Calculated properties

Fr1 I1 O4 in I41/a, No. 88; r²SCAN; unit-cell volume (Z = 4): 548.6 Å³
F3 Mo1 Na3 O3 in R3, No. 146; CHGNet 0.3.0 (machine-learned potential); cell volume (hexagonal axes, Z = 3): 419.1 Å³